Zr53Hf34P13 metallic glass
functional: r2SCAN
remark: a learned potential made the glass; some cells are partly ordered; not converged
thermoelectric power (TEP) at 300 K: 2.0 uV/K

W80La20 metallic glass (at.%)
functional: r2SCAN
remark: a learned potential made the glass; the alloy has partly unmixed; not converged
thermoelectric power (TEP) at 300 K: 0.6 uV/K